DFT results

| formula | space group | method | volume of the conventional unit cell (24 atoms) [Å³] |
|---|---|---|---|
| Al₂Ga₃InAs₆ | Cm | DFT-PBEsol | 566.1 |